Computed values

MAX-phase Ta$_2$GaC(10$\bar{1}$1) surface, Ga termination above Ta | DFT (r2SCAN) | work function: 4.13 eV
tetragonal yttrium niobate, n-type conduction | HSE06 + SOC | Seebeck coefficient at 900 K (doping 1e+18 per cm³): -827 μV/K | Seebeck coefficient at 900 K (doping 1e+19 per cm³): -629 μV/K | Seebeck coefficient at 900 K (doping 1e+20 per cm³): -430 μV/K | Seebeck coefficient at 900 K (doping 1e+21 per cm³): -232 μV/K